## La-Ru-Cu compound La₄RuCu (C2/c, no. 15)
DFT-r2SCAN results
La 5d contribution to N(E_F) in states per eV per La atom: 1.12
La 4f contribution to N(E_F) in states per eV per La atom: 0.11
Ru 4d contribution to N(E_F) in states per eV per Ru atom: 0.53
Cu 3d contribution to N(E_F) in states per eV per Cu atom: 0.12

## Y₃RhIn₃Ge₂ (yttrium rhodium indium germanide) (P6̄2m, no. 189)
DFT-r2SCAN results
Y 4d contribution to N(E_F) in states per eV per Y atom: 0.44
Rh 4d contribution to N(E_F) in states per eV per Rh atom: 0.21
In 5s contribution to N(E_F) in states per eV per In atom: 0.012
In 5p contribution to N(E_F) in states per eV per In atom: 0.14
Ge 4s contribution to N(E_F) in states per eV per Ge atom: 0.015
Ge 4p contribution to N(E_F) in states per eV per Ge atom: 0.068

## Sr-Mg-In compound Sr₃MgIn₂ (P4/mmm, no. 123)
DFT-r2SCAN results
Sr 4d contribution to N(E_F) in states per eV per Sr atom: 0.58
In 5s contribution to N(E_F) in states per eV per In atom: 0.030
In 5p contribution to N(E_F) in states per eV per In atom: 0.71

## Sr-Ir-Zn compound Sr₂Ir₂Zn₃ (C2/m, no. 12)
DFT-r2SCAN results
Sr 4d contribution to N(E_F) in states per eV per Sr atom: 0.40
Ir 5d contribution to N(E_F) in states per eV per Ir atom: 0.50
Zn 3d contribution to N(E_F) in states per eV per Zn atom: 0.014

## SrLaNi8B2 (P6/mmm)
DFT-r2SCAN results
Sr 4d contribution to N(E_F) in states per eV per Sr atom: 0.12
La 5d contribution to N(E_F) in states per eV per La atom: 0.19
La 4f contribution to N(E_F) in states per eV per La atom: 0.035
Ni 3d contribution to N(E_F) in states per eV per Ni atom: 0.30
B 2p contribution to N(E_F) in states per eV per B atom: 0.17

## NiVSe₂ (nickel vanadium selenide) (P2₁/m, no. 11)
DFT-r2SCAN results
Ni 3d contribution to N(E_F) in states per eV per Ni atom: 1.08
V 3d contribution to N(E_F) in states per eV per V atom: 0.93
Se 4p contribution to N(E_F) in states per eV per Se atom: 0.16

## Ba-Rh-Pd compound Ba₈RhPd₅ (I4̄, no. 82)
DFT-r2SCAN results
Ba 5d contribution to N(E_F) in states per eV per Ba atom: 0.67
Rh 4d contribution to N(E_F) in states per eV per Rh atom: 0.26
Pd 4d contribution to N(E_F) in states per eV per Pd atom: 0.069

## Zr₅Sb (zirconium antimonide) (Cmmm, no. 65)
DFT-r2SCAN results
Zr 4d contribution to N(E_F) in states per eV per Zr atom: 1.18
Sb 5s contribution to N(E_F) in states per eV per Sb atom: 0.025
Sb 5p contribution to N(E_F) in states per eV per Sb atom: 0.17

## RuSb2O6 (P42/mnm)
DFT-r2SCAN results
Ru 4d contribution to N(E_F) in states per eV per Ru atom: 2.11
Sb 5s contribution to N(E_F) in states per eV per Sb atom: 0.045
Sb 5p contribution to N(E_F) in states per eV per Sb atom: 0.015
O 2p contribution to N(E_F) in states per eV per O atom: 0.088

## Sc₇Ag₂Te₂ (scandium silver telluride) (Imm2, no. 44)
DFT-r2SCAN results
Sc 3d contribution to N(E_F) in states per eV per Sc atom: 1.01
Ag 4d contribution to N(E_F) in states per eV per Ag atom: 0.062
Te 5s contribution to N(E_F) in states per eV per Te atom: 0.007
Te 5p contribution to N(E_F) in states per eV per Te atom: 0.036

## CaRh₃Ge₂ (calcium rhodium germanide) (P6/mmm, no. 191)
DFT-r2SCAN results
Ca 3d contribution to N(E_F) in states per eV per Ca atom: 0.12
Rh 4d contribution to N(E_F) in states per eV per Rh atom: 0.41
Ge 4s contribution to N(E_F) in states per eV per Ge atom: 0.034
Ge 4p contribution to N(E_F) in states per eV per Ge atom: 0.26

## Sc₄AlGe₇ (scandium aluminum germanide) (I4̄m2, no. 119)
DFT-r2SCAN results
Sc 3d contribution to N(E_F) in states per eV per Sc atom: 0.63
Al 3p contribution to N(E_F) in states per eV per Al atom: 0.39
Ge 4s contribution to N(E_F) in states per eV per Ge atom: 0.028
Ge 4p contribution to N(E_F) in states per eV per Ge atom: 0.24

## Zn5Ga2Al4 (C2/m)
DFT-r2SCAN results
Zn 3d contribution to N(E_F) in states per eV per Zn atom: 0.009
Ga 4s contribution to N(E_F) in states per eV per Ga atom: 0.078
Ga 4p contribution to N(E_F) in states per eV per Ga atom: 0.39
Al 3p contribution to N(E_F) in states per eV per Al atom: 0.28

## SrPtZn2Al (Imm2)
DFT-r2SCAN results
Sr 4d contribution to N(E_F) in states per eV per Sr atom: 0.65
Pt 5d contribution to N(E_F) in states per eV per Pt atom: 0.20
Zn 3d contribution to N(E_F) in states per eV per Zn atom: 0.009
Al 3p contribution to N(E_F) in states per eV per Al atom: 0.57

## HfPt2Zn3 (P6/mmm)
DFT-r2SCAN results
Hf 5d contribution to N(E_F) in states per eV per Hf atom: 1.30
Pt 5d contribution to N(E_F) in states per eV per Pt atom: 0.22
Zn 3d contribution to N(E_F) in states per eV per Zn atom: 0.017

## Ru5Ir (Cm)
DFT-r2SCAN results
Ru 4d contribution to N(E_F) in states per eV per Ru atom: 0.74
Ir 5d contribution to N(E_F) in states per eV per Ir atom: 0.58